When tetragonal cobalt palladium antimonide CoPdSb (P4/nmm) is calculated with DFT (r2SCAN), the plasma energy is 3.07 eV, the rms Fermi velocity ⟨v_F²⟩^(1/2) is 5.02 ×10⁵ m/s, the ρ0 × λ is 27.3 ×10⁻¹⁶ Ω m², the lowest free-carrier plasma energy is 2.34 eV, the maximum plasma frequency is 3.37 eV and the resistivity scaling figure of merit ρλ for the best axis is 23.6 ×10⁻¹⁶ Ω m². We ran r2SCAN+rVV10 on SnTe2 (P63mc) and found that its plasma energy is 2.24 eV, its rms Fermi velocity ⟨v_F²⟩^(1/2) is 4.61 ×10⁵ m/s, its ρ0 × λ is 49.6 ×10⁻¹⁶ Ω m², its lowest free-carrier plasma energy is 2.10 eV, its maximum plasma frequency is 2.50 eV and its resistivity scaling figure of merit ρλ for the best axis is 40.6 ×10⁻¹⁶ Ω m². When monoclinic Pd4Pt3Zn intermetallic (C2/m) is calculated with DFT (r2SCAN), the plasma energy is 3.72 eV, the rms Fermi velocity ⟨v_F²⟩^(1/2) is 2.44 ×10⁵ m/s, the ρ0 × λ is 10.7 ×10⁻¹⁶ Ω m², the lowest free-carrier plasma energy is 3.39 eV, the maximum plasma frequency is 3.90 eV and the resistivity scaling figure of merit ρλ for the best axis is 9.70 ×10⁻¹⁶ Ω m². When tetragonal lanthanum gold aluminum silicide LaAu4Al8Si (P4mm) is calculated with DFT (r2SCAN), the plasma energy is 4.23 eV, the rms Fermi velocity ⟨v_F²⟩^(1/2) is 6.97 ×10⁵ m/s, the ρ0 × λ is 20.3 ×10⁻¹⁶ Ω m², the lowest free-carrier plasma energy is 2.42 eV, the maximum plasma frequency is 4.89 eV and the resistivity scaling figure of merit ρλ for the best axis is 15.6 ×10⁻¹⁶ Ω m². We ran DFT (r2SCAN) on cubic TiCo4Zn intermetallic (F-43m) and found that its plasma energy is 4.07 eV, its rms Fermi velocity ⟨v_F²⟩^(1/2) is 2.69 ×10⁵ m/s, its ρ0 × λ is 8.82 ×10⁻¹⁶ Ω m² and its charge-current spin polarization Pj is 7 %. We ran DFT (r2SCAN) on orthorhombic LaYCu3 intermetallic (Cmcm) and found that its plasma energy is 3.63 eV, its rms Fermi velocity ⟨v_F²⟩^(1/2) is 3.93 ×10⁵ m/s, its ρ0 × λ is 15.9 ×10⁻¹⁶ Ω m², its lowest free-carrier plasma energy is 3.06 eV, its maximum plasma frequency is 4.33 eV and its resistivity scaling figure of merit ρλ for the best axis is 11.2 ×10⁻¹⁶ Ω m². We ran DFT (r2SCAN) on tetragonal ordered IrGa0.75Al0.25 (P4/mmm) and found that its plasma energy is 4.24 eV, its rms Fermi velocity ⟨v_F²⟩^(1/2) is 6.41 ×10⁵ m/s, its ρ0 × λ is 21.8 ×10⁻¹⁶ Ω m², its lowest free-carrier plasma energy is 4.10 eV, its maximum plasma frequency is 4.31 eV and its resistivity scaling figure of merit ρλ for the best axis is 21.0 ×10⁻¹⁶ Ω m². We ran r2SCAN+rVV10 on orthorhombic bismuth telluride Bi3Te4 (Cmmm) and found that its plasma energy is 5.24 eV, its rms Fermi velocity ⟨v_F²⟩^(1/2) is 9.78 ×10⁵ m/s, its ρ0 × λ is 19.1 ×10⁻¹⁶ Ω m², its lowest free-carrier plasma energy is 5.03 eV, its maximum plasma frequency is 5.46 eV and its resistivity scaling figure of merit ρλ for the best axis is 18.6 ×10⁻¹⁶ Ω m². We ran DFT (r2SCAN) on ZrMoP (P-62m) and found that its plasma energy is 2.33 eV, its rms Fermi velocity ⟨v_F²⟩^(1/2) is 2.94 ×10⁵ m/s, its ρ0 × λ is 28.9 ×10⁻¹⁶ Ω m², its lowest free-carrier plasma energy is 1.91 eV, its maximum plasma frequency is 2.99 eV and its resistivity scaling figure of merit ρλ for the best axis is 18.0 ×10⁻¹⁶ Ω m². We ran DFT (r2SCAN) on tetragonal nickel aluminum silicide Ni5AlSi (P4/mmm) and found that its plasma energy is 3.87 eV, its rms Fermi velocity ⟨v_F²⟩^(1/2) is 3.18 ×10⁵ m/s, its ρ0 × λ is 12.7 ×10⁻¹⁶ Ω m², its lowest free-carrier plasma energy is 3.73 eV, its maximum plasma frequency is 4.14 eV and its resistivity scaling figure of merit ρλ for the best axis is 11.0 ×10⁻¹⁶ Ω m². When tetragonal manganese nickel antimonide MnNi12Sb3 (P4/mmm) is calculated with DFT (r2SCAN), the plasma energy is 2.71 eV, the rms Fermi velocity ⟨v_F²⟩^(1/2) is 2.34 ×10⁵ m/s, the ρ0 × λ is 18.2 ×10⁻¹⁶ Ω m², the lowest free-carrier plasma energy is 2.20 eV, the maximum plasma frequency is 2.93 eV and the resistivity scaling figure of merit ρλ for the best axis is 15.4 ×10⁻¹⁶ Ω m². We ran DFT (r2SCAN) on ScZr2Cu (Immm) and found that its plasma energy is 4.20 eV, its rms Fermi velocity ⟨v_F²⟩^(1/2) is 3.94 ×10⁵ m/s, its ρ0 × λ is 11.5 ×10⁻¹⁶ Ω m², its lowest free-carrier plasma energy is 3.22 eV, its maximum plasma frequency is 4.72 eV and its resistivity scaling figure of merit ρλ for the best axis is 9.65 ×10⁻¹⁶ Ω m². We ran DFT (r2SCAN) on tetragonal TiTaNb2 intermetallic (P4/mmm) and found that its plasma energy is 6.12 eV, its rms Fermi velocity ⟨v_F²⟩^(1/2) is 4.26 ×10⁵ m/s, its ρ0 × λ is 6.05 ×10⁻¹⁶ Ω m², its lowest free-carrier plasma energy is 5.82 eV, its maximum plasma frequency is 6.26 eV and its resistivity scaling figure of merit ρλ for the best axis is 5.76 ×10⁻¹⁶ Ω m². When tetragonal Hf3CoRu2 intermetallic (P4/mmm) is calculated with DFT (r2SCAN), the plasma energy is 4.22 eV, the rms Fermi velocity ⟨v_F²⟩^(1/2) is 5.42 ×10⁵ m/s, the ρ0 × λ is 16.3 ×10⁻¹⁶ Ω m², the lowest free-carrier plasma energy is 4.14 eV, the maximum plasma frequency is 4.37 eV and the resistivity scaling figure of merit ρλ for the best axis is 13.9 ×10⁻¹⁶ Ω m². We ran DFT (r2SCAN) on tetragonal MoNiPt6 intermetallic (P4/mmm) and found that its plasma energy is 3.05 eV, its rms Fermi velocity ⟨v_F²⟩^(1/2) is 2.38 ×10⁵ m/s, its ρ0 × λ is 15.3 ×10⁻¹⁶ Ω m², its lowest free-carrier plasma energy is 2.37 eV, its maximum plasma frequency is 3.34 eV and its resistivity scaling figure of merit ρλ for the best axis is 12.9 ×10⁻¹⁶ Ω m². When orthorhombic Zr2Cu2Al intermetallic (Cmmm) is calculated with DFT (r2SCAN), the plasma energy is 4.09 eV, the rms Fermi velocity ⟨v_F²⟩^(1/2) is 3.91 ×10⁵ m/s, the ρ0 × λ is 12.2 ×10⁻¹⁶ Ω m², the lowest free-carrier plasma energy is 3.49 eV, the maximum plasma frequency is 4.92 eV and the resistivity scaling figure of merit ρλ for the best axis is 8.50 ×10⁻¹⁶ Ω m². When tetragonal Sr2Zn3In4Al intermetallic (P-4m2) is calculated with DFT (r2SCAN), the plasma energy is 5.06 eV, the rms Fermi velocity ⟨v_F²⟩^(1/2) is 8.53 ×10⁵ m/s, the ρ0 × λ is 17.3 ×10⁻¹⁶ Ω m², the lowest free-carrier plasma energy is 3.78 eV, the maximum plasma frequency is 5.59 eV and the resistivity scaling figure of merit ρλ for the best axis is 14.8 ×10⁻¹⁶ Ω m². We ran DFT (r2SCAN) on tetragonal LaYMg2 intermetallic (P4/mmm) and found that its plasma energy is 2.84 eV, its rms Fermi velocity ⟨v_F²⟩^(1/2) is 2.86 ×10⁵ m/s, its ρ0 × λ is 19.2 ×10⁻¹⁶ Ω m², its lowest free-carrier plasma energy is 2.83 eV, its maximum plasma frequency is 2.85 eV and its resistivity scaling figure of merit ρλ for the best axis is 18.1 ×10⁻¹⁶ Ω m². We ran DFT (r2SCAN) on TcAl4 (Cm) and found that its plasma energy is 2.07 eV, its rms Fermi velocity ⟨v_F²⟩^(1/2) is 2.54 ×10⁵ m/s, its ρ0 × λ is 33.2 ×10⁻¹⁶ Ω m², its lowest free-carrier plasma energy is 1.66 eV, its maximum plasma frequency is 2.56 eV and its resistivity scaling figure of merit ρλ for the best axis is 26.0 ×10⁻¹⁶ Ω m². We ran DFT (r2SCAN) on monoclinic Ba8PdAu2 intermetallic (C2/m) and found that its plasma energy is 1.58 eV, its rms Fermi velocity ⟨v_F²⟩^(1/2) is 2.18 ×10⁵ m/s, its ρ0 × λ is 47.4 ×10⁻¹⁶ Ω m², its maximum plasma frequency is 1.76 eV and its resistivity scaling figure of merit ρλ for the best axis is 39.0 ×10⁻¹⁶ Ω m². We ran DFT (r2SCAN) on cubic MgIrPtZn intermetallic (F-43m) and found that its plasma energy is 6.73 eV, its rms Fermi velocity ⟨v_F²⟩^(1/2) is 9.54 ×10⁵ m/s and its ρ0 × λ is 10.6 ×10⁻¹⁶ Ω m². We ran DFT (r2SCAN) on triclinic In3Ga2Sn3 intermetallic (P-1) and found that its plasma energy is 6.56 eV, its rms Fermi velocity ⟨v_F²⟩^(1/2) is 10.0 ×10⁵ m/s, its ρ0 × λ is 12.3 ×10⁻¹⁶ Ω m², its lowest free-carrier plasma energy is 5.64 eV, its maximum plasma frequency is 7.43 eV and its resistivity scaling figure of merit ρλ for the best axis is 10.1 ×10⁻¹⁶ Ω m². When TiVS2 (Pmma) is calculated with DFT (r2SCAN), the plasma energy is 1.64 eV, the rms Fermi velocity ⟨v_F²⟩^(1/2) is 2.21 ×10⁵ m/s, the ρ0 × λ is 44.6 ×10⁻¹⁶ Ω m², the lowest free-carrier plasma energy is 1.48 eV, the maximum plasma frequency is 1.77 eV and the resistivity scaling figure of merit ρλ for the best axis is 39.2 ×10⁻¹⁶ Ω m². We ran DFT (r2SCAN) on Ba2Al3Si (Pmm2) and found that its plasma energy is 2.46 eV, its rms Fermi velocity ⟨v_F²⟩^(1/2) is 3.63 ×10⁵ m/s, its ρ0 × λ is 30.5 ×10⁻¹⁶ Ω m², its lowest free-carrier plasma energy is 2.13 eV, its maximum plasma frequency is 2.64 eV and its resistivity scaling figure of merit ρλ for the best axis is 26.4 ×10⁻¹⁶ Ω m².